{"compound": "monoclinic LiBaVO4", "space_group": "Cc", "method": "r2SCAN meta-GGA", "total spin moment per formula unit [μB]": 0.00}